CaFeNiAs₂ (No. 119)
functional: DFT (r2SCAN)
quadrupole coupling size (As): 71.7 MHz
highest NQR line (As): 36.8 MHz

TiFeZn (No. 107)
functional: DFT (r2SCAN)
bulk modulus: 115 GPa